First-principles data

At the DFT (PBEsol) level, Au$_4$MnNiGe$_2$S$_8$ [Amm2] shows a computed band-gap energy of 0.0 eV.
According to r2SCAN+rVV10 shifted to the HSE06 gap, RbLaMgS$_3$ [Cmcm] has a refractive index for 589 nm light polarised parallel to the a-axis of 2.19, a b-axis refractive index at 589 nm of 2.06 and a refractive index n in the crystallographic c direction at λ = 589 nm of 2.15.
According to r2SCAN meta-GGA, Ag$_2$AuGa [P4/mmm] has an E$_{form}$ of 0.0 eV per atom.
According to r2SCAN meta-GGA, NdPtSn [P-62m] has a main component V$_{zz}$ of the EFG tensor at Sn of 8.26 ×10²¹ V/m² and an asymmetry parameter η of the Sn EFG tensor of 0.28.